Computed values

Ca3VO4 (Pm-3m)
functional: CHGNet 0.3.0 (machine-learned potential)
cell volume V: 106.9 Å³
number of formula units Z: 1

triclinic Ni16Pt15AuGe7Si24B (P1, #1)
functional: r2SCAN
unit cell volume (Z = 1): 883.2 Å³

orthorhombic PdNi6AuIn4 (Pmm2, #25)
functional: PBE
unit-cell volume (Z = 1): 203.8 Å³

rhombohedral LaFeAl2O6 (R32, #155)
functional: PET-OMat-S (machine-learned potential)
remark: not the ground state
volume of the unit cell (hexagonal axes, Z = 3): 313.6 Å³